Formula & Space group & experimental value & Functional & Result \\
\hline
Ba2O & P4/nmm, tetragonal & - & r2SCAN+rVV10 & cohesive energy Ec 4.27 eV atom⁻¹; ρ 3.94 g/cm3 \\
NaAuNpSe3 & Cmcm, orthorhombic & - & r2SCAN+rVV10 & cohesive energy Ec 4.16 eV atom⁻¹; ρ 7.81 g/cm3; ΔEf with SOC -1.152 eV atom⁻¹ \\
AgAlS2 & R-3m & - & AFQMC & cohesive energy Ec 4.012 eV atom⁻¹ \\
FeNi2Ge3 & Pnma, orthorhombic & - & r²SCAN & cohesive energy Ec 4.41 eV atom⁻¹; density of states at the Fermi level 0.393 per eV per atom \\
Sr3LaZnRuO8 & Amm2 & - & r²SCAN & cohesive energy Ec 5.42 eV atom⁻¹; ρ 5.97 g/cm3 \\
Li2Tl3NpF9 & P-3m1, trigonal & - & r²SCAN & cohesive energy Ec 4.35 eV atom⁻¹; ρ 7.38 g/cm3; ΔEf with SOC -2.880 eV atom⁻¹ \\
Ba6SrCa2 & P-6m2, hexagonal & - & r²SCAN & cohesive energy Ec 2.00 eV atom⁻¹; ρ 3.02 g/cm3 \\
Np2O2Cl4F & Cmmm, orthorhombic & - & r²SCAN & cohesive energy Ec 4.93 eV atom⁻¹; ρ 5.22 g/cm3; ΔEf with SOC -2.739 eV atom⁻¹ \\
CuNpI6 & C2/m, monoclinic & - & r2SCAN+rVV10 & cohesive energy Ec 2.93 eV atom⁻¹; ρ 5.72 g/cm3; ΔEf with SOC -0.695 eV atom⁻¹ \\
HgAs & R-3m, rhombohedral & - & r2SCAN+rVV10 & cohesive energy Ec 1.87 eV atom⁻¹; ρ 8.49 g/cm3; ΔEf with SOC 0.067 eV atom⁻¹ \\
tetragonal Ba2YCu3O6 & P4/mmm, tetragonal & density = 6.19 g/cm³ (tetragonal oxygen-defect perovskite, single crystal, X-ray density from cell, single-crystal X-ray diffraction) & r²SCAN & cohesive energy Ec 5.21 eV atom⁻¹; ρ 6.13 g/cm3 \\
CaCu5-type GdCo5 & - & density = 8.828 g/cm³ (CaCu5 type, X-ray density) & r²SCAN & cohesive energy Ec 4.67 eV atom⁻¹; ρ 9.02 g/cm3 \\
Ba3Ni & Cmmm, orthorhombic & - & r2SCAN+rVV10 & cohesive energy Ec 2.80 eV atom⁻¹; ρ 4.11 g/cm3 \\
BaNp2N4 & Fd-3m, cubic & - & r²SCAN & cohesive energy Ec 5.63 eV atom⁻¹; ΔEf with SOC -1.399 eV atom⁻¹ \\
MnCoGa2 & I4/mmm & - & r²SCAN & cohesive energy Ec 3.57 eV atom⁻¹; ρ 8.04 g/cm3 \\